Calculated properties

crystal  symmetry  functional  result
Ni$_4$HfS$_4$  I$\bar{4}$2m  MS1  cell volume V (18 atoms) 295.9 Å³; volume per atom 16.44 Å³
Cd$_6$Te$_5$Se  Cm  PET-OMat-S (machine-learned potential)  cell volume V 845.4 Å³; number of atoms in the cell 24; volume per atom 35.23 Å³
CrO$_2$  Pbcn  r²SCAN+rVV10  cell volume V (Z = 4) 110.6 Å³
Nd2Rh2In  P4/mbm  r2SCAN meta-GGA  cell volume V (10 atoms) 225.8 Å³
Ba$_4$PI$_2$Br$_3$  Cm  r2SCAN meta-GGA  cell volume V 864.9 Å³; number of atoms in the cell 20
AlAgY  C2/m  DFT (PBEsol)  cell volume V (Z = 4) 251.0 Å³
NiW$_2$  I4/mcm  MS-PBEl  cell volume V (12 atoms) 166.9 Å³
LuI$_2$  P$\bar{3}$m1  r²SCAN+rVV10  cell volume V 101.4 Å³; number of formula units Z 1
BiAc$_2$I$_2$  P$\bar{3}$m1  vdW-DF3-opt2  cell volume V (Z = 1) 214.8 Å³; volume per atom 42.95 Å³
Nb$_3$TeCl$_7$  P$\bar{3}$m1  r²SCAN+D3(BJ)  cell volume V 520.8 Å³; number of atoms in the cell 22
V3Se2  I4/mmm  rVV10  cell volume V 170.8 Å³; number of atoms in the cell 10; volume per atom 17.08 Å³
Pb$_3$CuNb$_{12}$  Fm$\bar{3}$  DFT (PBEsol)  cell volume V 1156 Å³; number of formula units Z 4
NbBC  Cmcm  r2SCAN meta-GGA  cell volume V (Z = 4) 113.5 Å³
InN  P6$_3$/mmc  DFT (PBE)  cell volume V (Z = 2) 53.78 Å³
V$_6$Ni$_4$Bi$_2$Ag$_3$NaO$_{24}$  P$\bar{1}$  r²SCAN+U  cell volume V 506.8 Å³; number of formula units Z 1
PtRhScMg  F$\bar{4}$3m  vdW-DF-C09  cell volume V 253.5 Å³; number of atoms in the cell 16
SmZnPO  P4/nmm  r2SCAN meta-GGA  cell volume V 136.4 Å³; number of atoms in the cell 8
wurtzite CdTe  P6$_3$mc  DFT (PBEsol)  cell volume V 138.9 Å³; number of atoms in the cell 4
HgZn$_4$O$_5$  C2/m  r2SCAN meta-GGA  cell volume V 219.3 Å³; number of formula units Z 2
Li$_2$N$_3$Br  P4/mbm  r2SCAN meta-GGA  cell volume V 175.9 Å³; number of formula units Z 2
InAl$_3$Sc$_6$N$_{10}$  Amm2  DFT (PBE)  cell volume V 436.8 Å³; number of atoms in the cell 40; volume per atom 10.92 Å³
VCo2Si3  R3m  DFT (PBEsol)  cell volume V (hexagonal axes) 230.0 Å³; number of atoms in the cell 18; volume per atom 12.78 Å³
C$_5$H$_4$O$_3$N$_2$S$_2$  P$\bar{1}$  r²SCAN+rVV10  cell volume V 340.8 Å³; number of formula units Z 2; volume per atom 10.65 Å³
Ge$_7$Sn  P3m1  GFN1-xTB (tight binding)  cell volume V (8 atoms) 201.7 Å³